{"compound": "BaCo₂Ge₂", "space_group": "I4/mmm, no. 139", "method": "BLYP", "cell volume V [Å³]": 208.9, "number of atoms in the cell": 10}
{"compound": "HfAu₂Zn", "space_group": "Fm3̄m, no. 225", "method": "r2SCAN+rVV10", "cell volume V (Z = 4) [Å³]": 275.8}
{"compound": "GdMnFeGe₂", "space_group": "I4̄m2, no. 119", "method": "DFT (r2SCAN)", "cell volume V (Z = 2) [Å³]": 174.6}
{"compound": "Cu₃O₄", "space_group": "I4₁/amd, no. 141", "method": "DFT (r2SCAN)", "cell volume V (28 atoms) [Å³]": 290.8}
{"compound": "AlB2-type hafnium diboride", "method": "AM05", "cell volume V (Z = 1) [Å³]": 29.16}
{"compound": "Ca₃Ga₂P₄", "space_group": "C2/c, no. 15", "method": "DFT (r2SCAN)", "cell volume V [Å³]": 802.1, "number of formula units Z": 4, "volume per atom [Å³]": 22.28}
{"compound": "MgCuAg2", "space_group": "I4/mmm", "method": "DFT (r2SCAN)", "cell volume V (8 atoms) [Å³]": 127.8, "volume per atom [Å³]": 15.97}
{"compound": "Ga₅As₃Sb₂", "space_group": "R3m, no. 160", "method": "r2SCAN+D3(BJ)+SOC", "cell volume V (hexagonal axes) [Å³]": 743.8, "number of formula units Z": 3}